First-principles data

trigonal BeTaZr2B5 in P3m1
functional: phonons alone in r2SCAN, at 300 K
electronic mean free path ℓ at room temperature calculated with r²SCAN: 37.7 nm

monoclinic Rb2Sb3Te6 in C2/m
functional: phonons alone in r2SCAN, at 300 K
electronic mean free path ℓ at room temperature calculated with r²SCAN: 5.9 nm

rocksalt SnAs in Fm-3m
functional: phonons alone in r2SCAN, at 300 K
electronic mean free path ℓ at room temperature calculated with r²SCAN: 10.4 nm

tetragonal Ir5HfHo4 in P4/mmm
functional: phonons alone in r2SCAN, at 300 K
electronic mean free path ℓ at room temperature calculated with r²SCAN: 23.9 nm